Compound	Space group	Method	Root-mean-square Fermi velocity [10⁵ m/s]
HfNbP	Pnma	r2SCAN meta-GGA	4.03
tetragonal Nb5Ge3	-	r2SCAN meta-GGA	3.29